Q: What does DFT (r2SCAN) give for Ga3BN2P2 (P3m1)?
A: The unit cell volume is 108.9 Å³ and the number of formula units Z is 1.

Task: estimate the DFT (r2SCAN) result for CaAl2SiS6 (P4/ncc).
Answer: unit cell volume 937.2 Å³, number of atoms in the cell 40 and volume per atom 23.43 Å³

Task: estimate the DFT (r2SCAN) result for Sc2Pd9In (P4/mmm).
Answer: unit cell volume 189.6 Å³ and number of formula units Z 1

Q: What does SevenNet-l3i5 (machine-learned potential) give for Ba2IrBiO6 (P-1)?
A: The unit cell volume is 158.1 Å³ and the number of formula units Z is 1.

Task: estimate the PET-OMat-S (machine-learned potential) result for Ag2CdHfS2Te2 (Fmm2).
Answer: unit cell volume (Z = 4) 937.8 Å³

Q: What does DFT (LDA) give for monoclinic GaTe (C2/m)?
A: The unit cell volume is 679.4 Å³ and the number of atoms in the cell is 24.

Q: What does DFT (LDA) give for Sn7Ge3PbSi (P3m1)?
A: The unit cell volume (Z = 1) is 365.8 Å³.

Task: estimate the DFT (r2SCAN) result for MgZn5O6 (Cmmm).
Answer: unit cell volume 592.3 Å³, number of formula units Z 4 and volume per atom 12.34 Å³

Task: estimate the HSE12s result for LaAl3 (Pmmn).
Answer: unit cell volume (Z = 2) 176.9 Å³ and volume per atom 22.12 Å³

Q: What does DFT (r2SCAN) give for BaRh2Ge2 (I4/mmm)?
A: The unit cell volume is 214.0 Å³, the number of atoms in the cell is 10 and the volume per atom is 21.40 Å³.

Q: What does DFT (r2SCAN) give for Mg2Ga (Pnma)?
A: The unit cell volume (12 atoms) is 237.5 Å³.

Q: What does DFT (r2SCAN) give for Rb2MnSnS4 (I-42m)?
A: The unit cell volume (Z = 2) is 432.3 Å³.

Task: estimate the r2SCAN+rVV10 result for In4Ge(PF6)4Cl2 (C2).
Answer: unit cell volume 1175 Å³, number of formula units Z 2 and volume per atom 16.78 Å³

Q: What does DFT (r2SCAN) give for Zr3NbCo8 (R3m)?
A: The unit cell volume (hexagonal axes) is 493.6 Å³ and the number of formula units Z is 3.

Q: What does DFT (PBEsol) give for YGa4AlAs6 (P3m1)?
A: The unit cell volume (Z = 1) is 290.4 Å³ and the volume per atom is 24.20 Å³.

Q: What does DFT (r2SCAN) give for Ba2AgGa4Sn3 (P-4m2)?
A: The unit cell volume (Z = 1) is 261.6 Å³ and the volume per atom is 26.16 Å³.

Task: estimate the TM result for NbNi7 (Fm-3m).
Answer: unit cell volume (32 atoms) 360.2 Å³

Q: What does r2SCAN+U give for triclinic CeP5O14?
A: The unit cell volume (Z = 2) is 549.6 Å³ and the volume per atom is 13.74 Å³.

Task: estimate the DFT (r2SCAN) result for InGaAl2N4 (Pmm2).
Answer: unit cell volume (8 atoms) 94.39 Å³ and volume per atom 11.80 Å³

Q: What does hybrid DFT (HSE06) give for Ti5MoCN5 (P3m1)?
A: The unit cell volume is 113.9 Å³ and the number of formula units Z is 1.

Task: estimate the PBE+U result for SrVF5 (C2/c).
Answer: unit cell volume (28 atoms) 471.2 Å³ and volume per atom 16.83 Å³

Task: estimate the DFT (PBEsol) result for beta-Co.
Answer: unit cell volume (4 atoms) 42.12 Å³

Task: estimate the revPBE+D3 result for alpha-CsCl.
Answer: unit cell volume (2 atoms) 77.49 Å³ and volume per atom 38.74 Å³

Q: What does HSE12s give for LiCu3 (Pm-3m)?
A: The unit cell volume is 49.71 Å³ and the number of formula units Z is 1.